Computed values

1. Hg2UO4 in Cmmm: r²SCAN+rVV10 atomic volume 19.2 Å³ per atom
2. zincblende ZnS, at 1.5 GPa: r²SCAN electron effective mass m* 0.20 m₀ [measured: ZnS (zincblende, F-43m) at ambient pressure: electron mass 0.34 m_e (average mass at zone centre)]
3. Na5MgSnSb in P-6m2: r²SCAN+rVV10 net spin moment 0.00 Bohr magnetons per atom
4. B1 KF: PBEsol Voigt–Reuss–Hill shear modulus 18.43 GPa, polycrystalline Young's modulus (Hill) 46.95 GPa, elastic tensor component C$_{11}$ 73.31 GPa, elastic tensor component C$_{12}$ 15.16 GPa, elastic tensor component C$_{44}$ 13.47 GPa [measured: shear modulus 16.88 GPa (rock salt, 298 K, Hill average of single-crystal constants, ultrasonic pulse), Young's modulus 41 GPa, C11 65.8 GPa (rock salt, single crystal), C12 15.2 GPa (cubic, single crystal, 295 K), C44 12.5 GPa (cubic, single crystal, 298 K)]
5. Li$_{2}$CdGeTe$_{4}$ in I$\bar{4}$: at 0 K, r²SCAN+rVV10 largest linear electro-optic coefficient at constant strain 8.11 pm/V, max. n³r^S 142.4 pm/V, maximum clamped electro-optic figure of merit n³r/ε (ε along the field) 15.60 pm/V
6. LiZnIn in Pnma: r²SCAN atomic volume 18.1 Å³ per atom
7. LiSH in P4/nmm: r²SCAN+rVV10 mass per unit volume 1.38 g/cm^3, signed distance to the hull of all other phases (positive above) 34 meV/atom, crystal binding energy relative to isolated atoms 3.18 eV/atom [measured: LiSH (P42/mmc): density 1.38 g/cm³]
8. Ac$_{2}$PtHg$_{4}$In$_{4}$ in P4/mmm: r²SCAN mass per unit volume 10.71 g/cm^3, crystal binding energy relative to isolated atoms 2.72 eV/atom, density of states at the Fermi level 0.42 per eV per atom
9. beta-Si$_{3}$N$_{4}$: PBEsol+D3(BJ) theoretical minimum direct band gap 4.319 eV [measured: Si3N4 (c (cubic), Fd-3m): band gap 4.8 eV]
10. RbLiHgCl4 in I-4: r²SCAN+rVV10 atomic volume 29.1 Å³ per atom
11. ThSiO$_{4}$ in I4$_{1}$/a: HSE06 theoretical min. direct gap 6.84 eV
12. AcAsO$_{4}$ in I4$_{1}$/a: r²SCAN ε$_{∞}$ (r2SCAN) 3.51
13. CaGaSiH in P3m1, (0001) in-plane biaxial strain of -1.5%: GW (G₀W₀@PBE) theoretical minimum direct band gap 1.949 eV
14. K$_{2}$MgNiF$_{6}$ in P4/mmm: r²SCAN+U fit to orders spin-wave bandwidth from exchange constants fitted to magnetic orderings 49 meV, θ$_{CW}$ (fit to energies of magnetic configurations) -198 K, spin-wave speed c from a spin model fitted to the energies of magnetic orderings 21.0 km s⁻¹, Néel temperature in the mean-field approximation from a fit to the energies of magnetic configurations 190 K
15. Tl3VCl5 in P63/mcm: r²SCAN+rVV10 mass per unit volume 6.00 g/cm^3, signed distance to the hull of all other phases (positive above) 48 meV/atom, crystal binding energy relative to isolated atoms 3.43 eV/atom
16. cubic BP: PBE+D3(BJ) E$_{f}$ -0.51 eV/atom [measured: formation enthalpy -27.6 kcal/mol (cubic, 298 K)]